First-principles data

formula; symmetry; system; functional; remark; conduction-band effective mass [m₀]
CdHgSSe; Ima2, orthorhombic; -; DFT-r2SCAN; doubtful: the gap is so narrow that the bands may be inverted; 0.04
CsKCd2As2; P4mm, tetragonal; -; r²SCAN+rVV10; -; 0.13
Ba7EuIr2O12; R32; -; DFT-r2SCAN; -; 45.00
BaSrInNbO6; F-43m, cubic; -; DFT-r2SCAN; -; 2.70
C10H24ClGaN2O2; P-1; -; r²SCAN+rVV10; -; 2.00
CI3F; Pnma; at 1.5 GPa; r²SCAN+D3(BJ); doubtful; 1.59
Be3ZnS3Se; P3m1, trigonal; -; DFT-r2SCAN; -; 0.46
potassium rhodizonate (KC3O3); -; -; DFT-r2SCAN; -; 4.90
GaAl7As8; Pmm2, orthorhombic; -; DFT-PBEsol; doubtful; 0.33
AsSF; P21/m; -; r²SCAN+rVV10; -; 0.57
BiMnNbO5; P-1, triclinic; -; r²SCAN+U; -; 2.50
NaZrO3; C2/m, monoclinic; -; DFT-PBEsol; doubtful; 1.42